{"formula": "KLiZnO2", "sg": "C2/m, #12", "xc": "r²SCAN", "b-axis hole effective mass [m_0]": 1.7, "m*h (∥ [10−1]) [m_0]": 1.7, "m*h (19° off [101]) [m_0]": 8.4}
{"formula": "YPt2CuSi2", "sg": "P-3m1, #164", "xc": "r²SCAN", "EFG Vzz (Y) [×10²¹ V/m²]": -1.98, "asymmetry parameter η of the Y EFG tensor": 0.00, "EFG Vzz (Cu) [×10²¹ V/m²]": 1.91, "asymmetry parameter η of the Cu EFG tensor": 0.00, "abs(CQ) for Cu [MHz]": 10.2, "position of the highest-frequency peak in the copper NQR spectrum [MHz]": 5.09}
{"formula": "AuCu3-type LuPt3", "xc": "GGA-PBEsol", "total magnetic moment per atom [μ_B/atom]": 0.00}
{"formula": "Ba3MgPa2O9", "sg": "P-3m1, #164", "xc": "r²SCAN shifted to the HSE06 gap", "direct absorption edge (α = 1 μm⁻¹) [eV]": 5.62, "theoretical absorption onset relative to the band gap [eV]": 0.58, "direct absorption edge (α = 10 μm⁻¹) [eV]": 5.94, "linear absorption coefficient (direct transitions, 589 nm) [per μm]": 0.00, "photovoltaic efficiency limit of a 0.5 μm film from direct optical transitions [%]": 0.0}